DFT-HSE06 gives La$_2$Rh$_6$BC (space group Fm$\bar{3}$m, #225) a cell volume of 602.8 Å³ and a number of formula units Z of 4. DFT-PBEsol gives SrMgGe$_4$ (space group P6/mmm, #191) a unit-cell volume (6 atoms) of 129.0 Å³.